Computed values

Q: What does PBEsol+DMFT give for trigonal SSe$_{5}$VZr$_{2}$ (space group P3m1, #156)?
A: The Sommerfeld parameter γ is 84.969 mJ/(mol K²).

Task: estimate the r²SCAN+rVV10 result for a-Hf$_{0.54}$Nb$_{0.24}$Zr$_{0.22}$O$_{x}$ (remark: a learned potential made the glass).
Answer: phonon contribution to the entropy at 300 K 2.36 k_B per atom and zero-point energy 69.2 meV atom⁻¹

Task: estimate the PBEsol+DMFT result for tetragonal CuPd$_{2}$V (space group P4/mmm, #123).
Answer: Sommerfeld parameter γ 12.840 mJ/(mol K²)

Task: estimate the r²SCAN result for orthorhombic AuCaGa$_{4}$ (space group Cmcm, #63).
Answer: hull distance 70 meV atom⁻¹, E$_{coh}$ 3.21 eV per atom, DOS(E$_{F}$) 0.22 per eV per atom, bare Sommerfeld coefficient 3.06 mJ/(mol K²), mass density 7.45 g/cm³ and heat of formation with spin-orbit effects included -0.413 eV per atom

Q: What does r²SCAN give for cubic CaCu$_{3}$Ga$_{2}$O$_{12}$Sb$_{2}$ (space group Pn-3, #201)?
A: The molar heat capacity at constant volume at 50 K is 40 J/(mol K), the molar heat capacity at constant volume at 100 K is 146 J/(mol K), the molar heat capacity at constant volume at 200 K is 298 J/(mol K), the molar heat capacity at constant volume at 298 K is 378 J/(mol K), the molar heat capacity at constant volume at 600 K is 462 J/(mol K) and the molar heat capacity at constant volume at 1000 K is 484 J/(mol K).

Task: estimate the r²SCAN+U result for NiMnTeO6 (space group P42nm).
Answer: lattice vibrational entropy at 50 K 3.6 J/(mol K), lattice vibrational entropy at 100 K 23.4 J/(mol K), lattice vibrational entropy at 200 K 81.0 J/(mol K), lattice vibrational entropy at 298 K 136.8 J/(mol K), lattice vibrational entropy at 600 K 267.3 J/(mol K) and lattice vibrational entropy at 1000 K 375.3 J/(mol K)

Q: What does r²SCAN+U give for Mg2VO3 (space group P-3m1)?
A: The molar heat capacity at constant volume at 50 K is 3.6 J/(mol K), the molar heat capacity at constant volume at 100 K is 27.6 J/(mol K), the molar heat capacity at constant volume at 200 K is 83.4 J/(mol K), the molar heat capacity at constant volume at 298 K is 112.2 J/(mol K), the molar heat capacity at constant volume at 600 K is 138.6 J/(mol K) and the molar heat capacity at constant volume at 1000 K is 145.8 J/(mol K).

Task: estimate the r²SCAN result for tetragonal CrMn$_{3}$V$_{4}$ (space group P4/mmm, #123).
Answer: hull distance 4 meV atom⁻¹, E$_{coh}$ 4.15 eV per atom, DOS(E$_{F}$) 0.41 per eV per atom, bare Sommerfeld coefficient 7.76 mJ/(mol K²) and mass density 6.77 g/cm³

Task: estimate the r²SCAN result for monoclinic Si$_{7}$Y$_{4}$ (space group C2/m, #12).
Answer: hull distance 68 meV atom⁻¹, E$_{coh}$ 5.10 eV per atom, DOS(E$_{F}$) 0.44 per eV per atom, bare Sommerfeld coefficient 11.4 mJ/(mol K²) and mass density 4.15 g/cm³

Task: estimate the PBEsol+DMFT result for tetragonal SiTiV (space group P4/nmm, #129).
Answer: Sommerfeld parameter γ 5.220 mJ/(mol K²)

Task: estimate the r²SCAN+U result for AgNiAuF6 (space group P-31c).
Answer: lattice vibrational entropy at 50 K 33.3 J/(mol K), lattice vibrational entropy at 100 K 89.1 J/(mol K), lattice vibrational entropy at 200 K 189.9 J/(mol K), lattice vibrational entropy at 298 K 265.5 J/(mol K), lattice vibrational entropy at 600 K 412.2 J/(mol K) and lattice vibrational entropy at 1000 K 524.7 J/(mol K)

Task: estimate the r²SCAN result for tetragonal CuLa$_{2}$ (space group I4/mmm, #139).
Answer: hull distance 35 meV atom⁻¹, E$_{coh}$ 4.00 eV per atom, DOS(E$_{F}$) 0.98 per eV per atom, bare Sommerfeld coefficient 6.93 mJ/(mol K²) and mass density 6.52 g/cm³